First-principles data

Formula	Space group	Method	Remark	Result
AgHgPd2Te2	P4mm, no. 99	r2SCAN+rVV10	-	cell volume V 127.4 Å³; number of atoms in the cell 6
HgZnSe2	R3m	DFT (PBEsol)	-	cell volume V (hexagonal axes, 12 atoms) 306.8 Å³; volume per atom 25.57 Å³
Bi2CdS4	C2/m	rVV10	-	cell volume V (28 atoms) 712.0 Å³
BaSrRu2O6	Fm-3m	LAK	doubtful: the cells may be in different spin or electronic states, so their differences needn't come from the stated change	cell volume V 528.7 Å³; number of formula units Z 4
Ca3V2O8	C2/m	DFT (r2SCAN)	-	cell volume V 337.8 Å³; number of formula units Z 2
SiS2F5	C2/m, no. 12	rVV10	-	cell volume V 234.6 Å³; number of formula units Z 2
NaH4F5	I4_1/a, no. 88	DFT (PBE)	-	cell volume V (Z = 4) 449.6 Å³
ThCr2Si2-type YIr2Si2	-	DFT (PBE)	-	cell volume V 166.2 Å³; number of atoms in the cell 10
PtAuO2	P2/m, no. 10	MACE-MPA-0 (machine-learned potential)	-	cell volume V (Z = 2) 120.0 Å³
Y4GaPS2	P2/m	PET-OMat-S (machine-learned potential)	-	cell volume V 182.0 Å³; number of atoms in the cell 8
Au2GaGe3As	Pmma, no. 51	DFT (r2SCAN)	-	cell volume V 302.5 Å³; number of atoms in the cell 14
MgNi2Cu3	P6/mmm, no. 191	vdW-DF3-opt2	-	cell volume V (6 atoms) 78.29 Å³; volume per atom 13.05 Å³
NdTb	P-6m2, no. 187	DFT (r2SCAN)	-	cell volume V (Z = 1) 69.28 Å³
Y16InSi31	Fmm2	DFT (r2SCAN)	-	cell volume V (Z = 4) 3721 Å³
ScFeRh2Al2	P4/mmm, no. 123	DFT (r2SCAN)	-	cell volume V (Z = 1) 84.84 Å³
Pt2SSe	P-6m2, no. 187	MACE-MPA-0 (machine-learned potential)	-	cell volume V 74.00 Å³; number of formula units Z 1